First-principles data

We ran r2SCAN+rVV10 on potassium niobium selenide (KNbSe2) (P63/mmc) and found that its modulus of rigidity (G) is 41 GPa and its Young's modulus is 102 GPa.